Q: What does r²SCAN shifted to the HSE06 gap give for AgBa2O8P2 (#12)?
A: The refractive index at 589 nm (at 12° from c) is 1.67, the refractive index at 589 nm (at 27° from a) is 1.91 and the refractive index at 589 nm (along b) is 2.89.

Task: estimate the r²SCAN shifted to the HSE06 gap result for thorium oxyselenide (ThOSe) (#129).
Answer: refractive index at 589 nm (across c) 2.94 and refractive index at 589 nm (along c) 2.76